{"formula": "trigonal KPbGaF6", "sg": "No. 149", "xc": "DFT (r2SCAN)", "computed minimum direct band gap with spin-orbit coupling [eV]": 4.73}